DFT results

When tetragonal Sr2SO (space group P4/mmm) is calculated with PBE (remark: doubtful: the cell and its end members may not have kept one structure), the ΔE_mix vs. Fm-3m SrO and Fm-3m SrS is 223.5 meV per atom.